Calculated properties

La<sub>2</sub>V<sub>2</sub>N<sub>3</sub> (C2/m, No. 12) | r2SCAN meta-GGA | electrons per atom (filled shells, N 2p): 4.0 | band centre from the Fermi level (filled shells, N 2p): -4.38 eV
Dy6SeO12 (R-3) | r2SCAN shifted to the HSE06 gap | refractive index at long wavelengths: 1.95 | electronic permittivity: 3.80 | refractive index at 589 nm: 1.98 | birefringence at long wavelengths: 0.005 | birefringence at 589 nm: 0.001 | Abbe number: 40
(11-22)-oriented Ti<sub>2</sub>Cu<sub>3</sub>Al surface (P6<sub>3</sub>/mmc, No. 194) | r2SCAN meta-GGA | surface energy: 2.0 J/m2
kesterite Ag2ZnGeS4 (I-4), Ge vacancy | HSE06 hybrid DFT (remark: further charges may be stable) | transition level above valence band (+2/0): 0.91 eV | transition level below conduction band (+2/0): 1.24 eV | transition level above valence band (0/-2): 1.66 eV | transition level below conduction band (0/-2): 0.50 eV
Li<sub>3</sub>Sc(BO<sub>3</sub>)<sub>2</sub> (P2<sub>1</sub>/c, No. 14) | r2SCAN meta-GGA | electron density of states mass: 2.7 m_e | effective density of conduction states at 300 K: 1.1e+20 per cm³ | distance to the next conduction band: 0.14 eV | hole mass: 3.8 m_e | hole density of states mass: 4.6 m_e | effective density of valence states at 300 K: 2.5e+20 per cm³
Ca<sub>5</sub>YAg<sub>6</sub> (Cmmm, No. 65) | r2SCAN meta-GGA | elastic constant (C44): 19.3 GPa | elastic constant (C55): 20.8 GPa | elastic constant (C66): 15.7 GPa
SrEuCl4 (P4/mmm) | r2SCAN+rVV10 | field gradient Vzz (Sr): -0.10 ×10²¹ V/m² | field gradient's asymmetry (Sr): 0.00 | quadrupole coupling size (Sr): 0.737 MHz | highest NQR line (Sr): 0.123 MHz | field gradient Vzz (Eu): 0.187 ×10²¹ V/m² | field gradient's asymmetry (Eu): 0.00
Ba<sub>4</sub>PbSeI<sub>2</sub> (P2/m, No. 10) | r2SCAN meta-GGA | shortest distance from Pb to its first shell of neighbours: 3.355 Å | longest distance from Pb to its first shell of neighbours: 3.403 Å
LaAu<sub>2</sub>Al<sub>2</sub> (I4/mmm, No. 139) | r2SCAN meta-GGA (remark: metallic, and in good metals electrons carry most of the heat) | bulk over shear modulus: 2.76 | longitudinal sound speed: 4.03 km/s | transverse sound speed: 1.99 km/s | mean sound speed: 2.24 km/s | Debye temperature: 242 K | minimum lattice thermal conductivity: 0.59 W/(m K)
ZrI2 (Pmn21) | HSE06 hybrid DFT | theoretical least direct gap: 0.82 eV [experiment: band gap = 0.1 eV (β (WTe2 type), approximate, electrical)]
Ag<sub>7</sub>AsS<sub>6</sub> (P2<sub>1</sub>3, No. 198) | DFT (PBEsol) | theoretical band gap: 0.4 eV
Mg6SiGe3 (Imma) | DFT (PBEsol) | formation energy: -0.1 eV/atom
Ti<sub>35</sub>Sn (P-6m2, No. 187) | r2SCAN meta-GGA | magnetic moment: 0.0 μB/atom
cubic antiperovskite Sr<sub>3</sub>BiN(110)/post-perovskite CaPtO<sub>3</sub>(110) heterojunction | r2SCAN+rVV10 with HSE06 band edges | conduction offset (film less substrate): -1.43 eV
MgRu<sub>4</sub>Sn<sub>6</sub> (I-42m, No. 121), 99Ru nuclear gamma resonance (NGR) spectrum | r2SCAN meta-GGA | isomer shift against Ru metal (Ru): -0.51 mm/s | quadrupole coupling (Ru): 0.62 mm/s | field gradient Vzz (Ru): 8.04 ×10²¹ V/m² | field gradient's asymmetry (Ru): 0.64
Ba<sub>2</sub>Pd<sub>3</sub>ZnGe<sub>4</sub> (P-4m2, No. 115) | r2SCAN meta-GGA | bulk modulus: 78 GPa
Er<sub>2</sub>YbSe<sub>4</sub> (Pnma, No. 62) | HSE06 hybrid DFT (remark: 4f levels left out) | theoretical band gap: 1.0 eV
GaSiAsO<sub>5</sub> (P2<sub>1</sub>, No. 4) | r2SCAN+rVV10 | density: 4.01 g/cm³ | energy above competing phases: 30 meV/atom | cohesive energy: 5.34 eV/atom
Y<sub>6</sub>Ir<sub>2</sub>Te<sub>3</sub>Se (C2/m, No. 12) | r2SCAN+rVV10 | states at the Fermi level per eV per atom of its element (Y 4d): 0.45 | states at the Fermi level per eV per atom of its element (Ir 5d): 0.070 | states at the Fermi level per eV per atom of its element (Te 5s): 0.006 | states at the Fermi level per eV per atom of its element (Te 5p): 0.086 | states at the Fermi level per eV per atom of its element (Se 4p): 0.034
Pd3Pt2Ga2 (C2/m) | r2SCAN meta-GGA | plasma frequency: 5.47 eV | rms Fermi velocity: 6.18 ×10⁵ m/s | resistivity times mean free path: 11.1 ×10⁻¹⁶ Ω m² | lowest plasma frequency: 5.09 eV | highest plasma frequency: 6.03 eV | resistivity times mean free path along best axis: 9.68 ×10⁻¹⁶ Ω m²
SrLa<sub>2</sub>In<sub>3</sub> (P4/mmm, No. 123) | r2SCAN meta-GGA | absorption of a small sphere in water (400 to 700 nm): 21 μm²/μm³ | absorption of a small sphere in water (700 to 1350 nm): 4.6 μm²/μm³
Cs<sub>4</sub>CePm<sub>3</sub>S<sub>8</sub> (R-3m, No. 166) | r2SCAN+rVV10 | electron effective mass: 0.56 m_e
Y3MnO7 (C2221) | r2SCAN+U | field gradient Vzz (Mn): 3.50 ×10²¹ V/m² | field gradient's asymmetry (Mn): 0.87 | quadrupole coupling size (Mn): 27.9 MHz | highest NQR line (Mn): 7.54 MHz
15R-ZnS (R3m) | HSE06 hybrid DFT | theoretical band gap: 3.4 eV [experiment: ZnS (phase not stated): band gap = 3.54 eV (bulk)]